First-principles data

NiWN2 (nickel tungsten nitride) (Cmcm) was studied in PBE, where its conventional cell volume (Z = 4) equals 154.1 Å³.

Sr2Cu2Ga3 intermetallic (C2/m) was studied in r2SCAN, where its volume of the unit cell equals 294.7 Å³ and its number of formula units Z equals 2.